{"compound": "orthorhombic In2ScN3", "space_group": "Cmc2_1, orthorhombic", "method": "DFT (PBEsol)", "volume of the unit cell (Z = 4) [Å³]": 360.9, "volume per atom [Å³]": 15.04}
{"compound": "trigonal HfZrSnC", "space_group": "P-3m1, trigonal", "method": "HSEsol", "unit cell volume [Å³]": 137.7, "number of formula units Z": 2}